First-principles data

Na3UNp2N6 in C2/m, no. 12; r2SCAN shifted to the HSE06 gap; calculated blueshift of the absorption onset from the bandgap: 0.31 eV; photon energy at which the direct absorption coefficient reaches 10 μm⁻¹: 0.97 eV; 589 nm absorption coefficient due to k-conserving transitions: 12 per μm; theoretical maximum power conversion efficiency of a 0.5 μm thick solar cell from direct absorption: 11.5 %
FrKTe5 in Cm, no. 8; r2SCAN+rVV10 shifted to the HSE06 gap; calculated blueshift of the absorption onset from the bandgap: 0.33 eV; photon energy at which the direct absorption coefficient reaches 10 μm⁻¹: 1.36 eV; theoretical maximum power conversion efficiency of a 0.5 μm thick solar cell from direct absorption: 22.2 %
Na3Bi2InS6 in C2/m; r2SCAN shifted to the HSE06 gap+SOC; calculated blueshift of the absorption onset from the bandgap: 0.29 eV; photon energy at which the direct absorption coefficient reaches 10 μm⁻¹: 2.46 eV; 589 nm absorption coefficient due to k-conserving transitions: 0.00 per μm; theoretical maximum power conversion efficiency of a 0.5 μm thick solar cell from direct absorption: 15.2 %
KPuTiO5 in C2/c, no. 15; r2SCAN shifted to the HSE06 gap; calculated blueshift of the absorption onset from the bandgap: 0.17 eV; photon energy at which the direct absorption coefficient reaches 10 μm⁻¹: 3.38 eV; 589 nm absorption coefficient due to k-conserving transitions: 0.00 per μm; theoretical maximum power conversion efficiency of a 0.5 μm thick solar cell from direct absorption: 8.6 %